{"formula": "intermetallic LaPd2Al3", "sg": "P6/mmm", "xc": "r²SCAN with the coupling to phonons", "Sommerfeld coefficient γ in r2SCAN [mJ/(mol K²)]": 8.80}